Crystal	Space group	Functional	Mean nearest-neighbour (NN) distance of cadmium for a coordination number of 6 [Å]	Mean nearest-neighbour (NN) distance of indium for a coordination number of 6 [Å]
monoclinic Co4CdInGe4	No. 12	r2SCAN	2.603	2.575